Calculated properties

Compound; Symmetry; Case; Method; Remark; Result
Ca4Mg3H14; P-62m; -; r²SCAN; -; "high-frequency dielectric constant 4.02; phonon contribution to the static permittivity 9.01; optical index n 2.01; birefringence δ 0.063; electronic zero-frequency reflectivity R(0) 0.112; electronic polarizability 27.4 Å³ per formula unit"
MgPt5P; P4/mmm; -; r2SCAN+rVV10; -; density of states N(E) averaged over approximately EF ± 0.2 eV 0.404 states/eV per atom
SnIr2O6; P-31m; -; r2SCAN+rVV10; the magnetic order is undecided; "site magnetic moment (max.) 0.49 μ_B; net magnetization 0.23 T; magnitude of the spin polarization at the Fermi level 94 %; magnetic energy difference ΔE = E_other − EFM (lowest-energy other order) 2 meV per magnetic atom"
Hf2Rh6B; Fm-3m; -; r²SCAN; -; "shortest Rh–B distance 2.05 Å; shortest Hf–Rh distance 2.82 Å"
SrTiN2; P4/nmm; C_N center, Wyck. 2a, frac. coords. 0.75 0.25 0, most defect-favoring growth limit; r2SCAN with HSE06 band edges; -; ΔHf (EF = E_VBM + Eg/2) 1.54 eV
La2Pt; C2/m; -; r²SCAN; -; DOS at the Fermi level 0.86 per eV per atom
SrAgSb2; Pnma; -; r2SCAN+rVV10; -; "lightness (L*) 70; CIELAB a* -5; color parameter b* 12; chroma C* 13"
PdCoO2/Si (001) Schottky junction; -; -; r²SCAN; -; specific interface energy γi -4.73 J m-2
amorphous Ge28Sb17Se55; -; -; r2SCAN+rVV10; "a learned potential made the glass; this method failed its lab check; its conductivities tend to be low"; "vibrational thermal conductivity at 100 K in the Allen–Feldman model 0.151 W m-1 K-1; vibrational thermal conductivity at 150 K in the Allen–Feldman model 0.160 W m-1 K-1; vibrational thermal conductivity at 200 K in the Allen–Feldman model 0.165 W m-1 K-1; vibrational thermal conductivity at 250 K in the Allen–Feldman model 0.167 W m-1 K-1; vibrational thermal conductivity at 400 K in the Allen–Feldman model 0.169 W m-1 K-1; vibrational thermal conductivity at 500 K in the Allen–Feldman model 0.169 W m-1 K-1"
PbBi2Po2S2; R-3m; at 300 kelvin; r2SCAN+rVV10; -; "ω at 50% κph accumulation 22 cm^-1; ω at 90% κph accumulation 92 cm^-1"
In2Al2N3As; Cmm2; under an applied pressure of 4.5 GPa; PET-OMat-S (machine-learned potential); -; volume per atom 15.3 Å³ per atom
IrAsS; Pca21; -; GGA-PBEsol; -; calculated minimum direct band gap 2.010 eV